Ba3B2S6 (space group C2/m)
functional: r2SCAN+rVV10 shifted to the HSE06 gap
onset of direct absorption at 1 per μm: 3.37 eV
calculated onset above band gap: 0.18 eV
onset of direct absorption at 10 per μm: 3.90 eV
direct absorption at 589 nm: 0.00 per μm
efficiency of an ideal solar cell 0.5 μm thick by direct absorption: 1.7 %

Ba2SiSe4 (space group Ama2)
functional: r2SCAN+rVV10 shifted to the HSE06 gap
onset of direct absorption at 1 per μm: 3.80 eV
calculated onset above band gap: 0.31 eV
onset of direct absorption at 10 per μm: 3.94 eV
direct absorption at 589 nm: 0.00 per μm
efficiency of an ideal solar cell 0.5 μm thick by direct absorption: 0.3 %

Ba4SeCl6 (space group Imm2)
functional: r2SCAN+rVV10 shifted to the HSE06 gap
onset of direct absorption at 1 per μm: 3.81 eV
calculated onset above band gap: 0.15 eV
onset of direct absorption at 10 per μm: 5.16 eV
direct absorption at 589 nm: 0.00 per μm
efficiency of an ideal solar cell 0.5 μm thick by direct absorption: 0.3 %

C8H10BaN2O7 (space group C2/c)
functional: r2SCAN+rVV10 shifted to the HSE06 gap
onset of direct absorption at 1 per μm: 5.72 eV
calculated onset above band gap: 0.31 eV
onset of direct absorption at 10 per μm: 5.81 eV
direct absorption at 589 nm: 0.00 per μm
efficiency of an ideal solar cell 0.5 μm thick by direct absorption: 0.0 %